Calculated properties

Compound; Space group; Method; Result
MgAl2GeN4; I-42m; DFT-PBEsol; "min. optical phonon freq. at Γ (imag. as negative) 282.8 cm-1; direction-averaged optical dielectric constant 4.875; long-wavelength refractive index n_∞ averaged over polarisation directions 2.208; Δn (n_e − n_o) 0.052"
TiIn4N5; I-4m2; DFT-PBEsol; min. optical phonon freq. at Γ (imag. as negative) 68.53 cm-1